Calculated properties

Task: estimate the r2SCAN+rVV10 result for α-germanium(II) telluride [R3m, No. 160].
Answer: electron mass (in the ab plane) 0.32 m_e and electron mass (along c) 0.089 m_e

Q: What does PBEsol give for Cu$_{2}$HgTiSSe$_{3}$ [Cm, No. 8]?
A: The lowest optical phonon at the zone centre (negative if imaginary) is 33.36 cm⁻¹.

Q: What does HSE06 give for the (1 1 0) Cd$_{4}$Te$_{3}$Se surface [P$\bar{4}$3m, No. 215] (top layer Cd$_{2}$TeSe, then Cd, from the bulk band edges)?
A: The surface ionization energy is 5.8 eV.

Q: What does HSE06 give for a vacancy on the tin sublattice in Cu$_{6}$SnWSe$_{8}$ [F$\bar{4}$3m, No. 216]?
A: The transition level above valence band (+2/+1) is 0.46 eV and the transition level below conduction band (+2/+1) is 0.59 eV.